Computed values

compound	symmetry	case	theory	result	measured
Cs3CdGe2Br9	P-3m1	-	r²SCAN + SOC	bandgap (r2SCAN, SOC included) 1.48 eV	-
Bi3SbO7	#2	(110) surface plane	the study of adsorption in HSE06+D4 (starting from r²SCAN's structures)	adsorption energy E_ads of CO calculated using HSE06 with the D4 dispersion correction -0.30 eV	-
Ba2TiPoO6	#225	-	r2SCAN	Ba-site Vzz 0.00 ×10²¹ V/m²; Ti-site Vzz 0.00 ×10²¹ V/m²; Po-site Vzz 0.00 ×10²¹ V/m²; O-site Vzz 4.66 ×10²¹ V/m²; quadrupole asymmetry parameter for oxygen 0.00; magnitude of the O quadrupole coupling constant 2.88 MHz	-
MgHf2C	#194	-	r2SCAN	Hf-5d N(EF) per eV per Hf atom 0.76; C-2p N(EF) per eV per C atom 0.11	-
V12IrSi3	#47	-	r2SCAN	⟨ε2^inter⟩ (800–2500 nm) 64	-
SrAu2S2	#141	-	r²SCAN+rVV10 and r²SCAN	Froehlich coupling parameter of the electron polaron 1.58; electron polaron stabilization energy 26 meV; electron polaron effective mass 0.61 m_e; αh 1.66; hole-polaron binding energy Eb 29 meV; polaronic hole mass 0.81 m_e	-
AgCrTiS4	#8	-	r2SCAN	G-modulus 21.5 GPa; modulus of elasticity 57.7 GPa; Poisson ratio (ν) 0.34; D_calc 4.21 g/cm3; B 57.4 GPa; universal anisotropy 4.9	-
Ga3As2Se	P-3m1	-	SevenNet-l3i5 (machine-learned potential)	C44 22.63 GPa; VRH Poisson's ratio 0.354; longitudinal wave velocity of the polycrystalline aggregate 3.795 km/s; polycrystalline shear wave velocity 1.803 km/s; ΘD (elastic) 222.9 K	-
Yb2MgRuO6	#148	-	HSE06	theoretical smallest valence-to-conduction band separation at the same k-point 1.89 eV	-
CaIr4In2Sn4	#121	-	r2SCAN	minimum Ir–Sn interatomic distance 2.57 Å; minimum Ir–In interatomic distance 2.72 Å; minimum Ca–Sn interatomic distance 3.36 Å	-
Li2In2GeS6	Cc	holes	r²SCAN + SOC	thermopower at 300 K for a doping level of 1e+18 cm⁻³ 571 uV/K; thermopower at 300 K for a doping level of 1e+19 cm⁻³ 376 uV/K; thermopower at 300 K for a doping level of 1e+20 cm⁻³ 203 uV/K; thermopower at 300 K for a doping level of 1e+21 cm⁻³ 77 uV/K	-
L21 Ni2MnSn	-	-	r2SCAN	density of states at the Fermi level with spin-orbit coupling 0.51 per eV per atom	-
BaBiO(BO3)	Pnma	Ba migration by the vacancy mechanism, charge: 2, path: the easiest	r²SCAN on a learned potential's paths	migration energy ΔEm 2.52 eV	-
BaNd2ZnO5	#140	-	r2SCAN	mean Ba Bader volume 22.6 Å^3; mean Nd Bader volume 15.8 Å^3; mean Zn Bader volume 10.5 Å^3; mean O Bader volume 13.6 Å^3	-
Cu6AuAl	#187	-	r2SCAN	ratio of absorption cross-section to particle volume for a small sphere suspended in water at wavelengths of 400 to 700 nm 23 μm²/μm³; ratio of absorption cross-section to particle volume for a small sphere suspended in water at wavelengths of 700 to 1350 nm 2.2 μm²/μm³	-
HoAu3	#59	-	r2SCAN	mean Ho Bader volume 14.3 Å^3; mean Au Bader volume 21.2 Å^3	-
ZrB	Cmcm	-	r2SCAN	D_calc 6.26 g/cm3; energy of cohesion 6.67 eV/atom; density of states at the Fermi energy 0.569 per eV per atom	ZrB (NaCl type, Fm-3m): density 6.7 g/cm³ (from X-rays)
NbPd2	I4/mmm	-	r2SCAN	unscreened Drude plasma frequency ħω_p 4.32 eV; lowest unscreened intraband plasma energy over electric-field directions 4.20 eV; first (lowest) plasmon energy 10.20 eV; total solar absorptance of an opaque surface 48 %; fraction of daylight transmitted by a 10-nm-thick film 19 %; width of the hyperbolic region 0.00 eV	-
ZrCo4Si2	#136	-	r2SCAN	theoretical energy gap 0.0 eV	-
Au3Ge2Sb2	#12	recoil-free γ-ray resonance absorption by antimony-121	r2SCAN	isomer shift (IS) at the Sb site relative to InSb -2.92 mm/s; quadrupolar coupling constant at the Sb nucleus -3.71 mm/s; Sb-site Vzz 8.46 ×10²¹ V/m²; quadrupole asymmetry parameter for antimony 0.16	-
Sc2Ge5	#59	-	r2SCAN	cell volume per atom 18 Å^3/atom	-
Na2LiPd2	#139	-	r2SCAN	bulk modulus 26 GPa	-
Rb2WS4	#62	-	r²SCAN+rVV10	mean on-site interatomic force constant (IFC) for Rb 27 N/m; mean on-site interatomic force constant (IFC) for W 569 N/m; mean on-site interatomic force constant (IFC) for S 151 N/m	-
BaCa2MgRh	#123	-	r2SCAN	electronic density of states at the Fermi level N(EF) 0.74 per eV per atom	-